{"compound": "SnSi3Ge4", "space_group": "Fmm2", "method": "DFT-LDA", "unit cell volume (32 atoms) [Å³]": 707.4}
{"compound": "Ti3Sn", "space_group": "Pmmn", "method": "r2SCAN meta-GGA", "unit cell volume (Z = 2) [Å³]": 144.6, "volume per atom [Å³]": 18.07}
{"compound": "Li16MgFe8B7O32", "space_group": "P1", "method": "HSE06 hybrid DFT", "unit cell volume [Å³]": 615.0, "number of atoms in the cell": 64}
{"compound": "FeCr2IrO8", "space_group": "Cmmm", "method": "r2SCAN+U", "unit cell volume [Å³]": 241.0, "number of formula units Z": 2}
{"compound": "Mg2Pb2SnS5", "space_group": "R3m", "method": "r2SCAN meta-GGA", "unit cell volume (hexagonal axes) [Å³]": 678.8, "number of atoms in the cell": 30}
{"compound": "InAl4SbAs4", "space_group": "Imm2", "method": "optB88-vdW", "unit cell volume [Å³]": 520.6, "number of formula units Z": 2, "volume per atom [Å³]": 26.03}
{"compound": "Zr15NbO32", "space_group": "P1", "method": "r2SCAN meta-GGA", "unit cell volume (Z = 1) [Å³]": 565.0, "volume per atom [Å³]": 11.77}
{"compound": "Mg3PtZn2", "space_group": "P4/mmm", "method": "r2SCAN meta-GGA", "unit cell volume [Å³]": 100.1, "number of formula units Z": 1}
{"compound": "InSO3H", "space_group": "P-1", "method": "SevenNet-0 (machine-learned potential)", "unit cell volume [Å³]": 160.8, "number of formula units Z": 2}
{"compound": "hexagonal GdPdAl", "method": "DFT (PBEsol)", "unit cell volume (9 atoms) [Å³]": 177.0, "volume per atom [Å³]": 19.67}
{"compound": "Sc2InAlO6", "space_group": "R3", "method": "DFT (PBEsol)", "unit cell volume (hexagonal axes, 30 atoms) [Å³]": 329.5}
{"compound": "Sb2SiO5", "space_group": "Cmc21", "method": "r2SCAN meta-GGA", "unit cell volume (32 atoms) [Å³]": 436.8}
{"compound": "Bi3Se4", "space_group": "R-3m", "method": "PBE+D3(BJ)", "unit cell volume (hexagonal axes) [Å³]": 594.6, "number of atoms in the cell": 21}
{"compound": "Ba3Au2Cu2As4", "space_group": "P-3m1", "method": "r2SCAN meta-GGA", "unit cell volume [Å³]": 280.5, "number of formula units Z": 1}
{"compound": "InAlS2", "space_group": "I4/mcm", "method": "DFT (PBEsol)", "unit cell volume [Å³]": 353.6, "number of formula units Z": 4}
{"compound": "CdHgTe2", "space_group": "P3m1", "method": "SevenNet-l3i5 (machine-learned potential)", "unit cell volume (4 atoms) [Å³]": 147.1}